DFT results

r²SCAN+rVV10 predicts that Cs$_{2}$LiBi (Cmcm) has a hole mass (along c) of 2.2 m_e, a hole mass (along a) of 4.8 m_e and a hole mass (along b) of 7.1 m_e.

r²SCAN+rVV10 predicts that TiTe$_{5}$ (Cm) has a hole mass (along a) of 0.13 m_e, a hole mass (along b) of 0.36 m_e and a hole mass (normal to the ab plane) of 12 m_e.

r²SCAN gives In$_{2}$S$_{3}$ (indium sulfide) (P2$_{1}$/m) a hole mass (at 12° from a) of 1.3 m_e, a hole mass (along b) of 1.7 m_e and a hole mass (at 12° from the normal to the ab plane) of 3.3 m_e.

r²SCAN+rVV10 gives C$_{11}$H$_{11}$BrO$_{2}$S (P-1) a hole mass (at 20° from a) of 1.9 m_e, a hole mass (at 13° from [101]) of 3.1 m_e and a hole mass (at 12° from the normal to the ac plane) of 10 m_e.

r²SCAN+U gives RbCoFeF$_{6}$ (P-1) a hole mass (along a) of 3.4 m_e and a hole mass (at 22° from the normal to the ac plane) of 25 m_e.

r²SCAN gives Sc$_{3}$TaO$_{7}$ (C222$_{1}$) a hole mass (along b) of 2.1 m_e, a hole mass (along a) of 2.2 m_e and a hole mass (along c) of 2.8 m_e.

r²SCAN+U gives Mn$_{2}$(SO$_{4}$)$_{3}$ (manganese(III) sulfate) (P2$_{1}$/c) a hole mass (at 18° from the normal to the bc plane) of 2.6 m_e, a hole mass (at 18° from c) of 4.9 m_e and a hole mass (along b) of 11 m_e.

r²SCAN+rVV10 gives C6H14Cl3N2NaO8 (P-1) a hole mass (along a) of 1.8 m_e and a hole mass (at 2° from b) of 17 m_e.

r²SCAN+rVV10 predicts that GaHfCl$_{5}$ (C2/c) has a hole mass (normal to the bc plane) of 1.0 m_e, a hole mass (along b) of 2.6 m_e and a hole mass (along c) of 3.3 m_e.

r²SCAN+rVV10 predicts that BP$_{2}$H$_{5}$ (P1) has a hole mass (at 10° from [1−10]) of 0.57 m_e, a hole mass (at 20° from [110]) of 2.7 m_e and a hole mass (at 13° from the normal to the ab plane) of 5.5 m_e.

r²SCAN gives Al$_{2}$Se$_{3}$ (aluminum selenide) (Cc) a hole mass (at 11° from c) of 0.60 m_e, a hole mass (at 11° from the normal to the bc plane) of 3.7 m_e and a hole mass (along b) of 5.1 m_e.

r²SCAN predicts that KAl2VO6 (C2/c) has a hole mass (at 2° from the normal to the ab plane) of 8.2 m_e, a hole mass (at 2° from a) of 12 m_e and a hole mass (along b) of 33 m_e.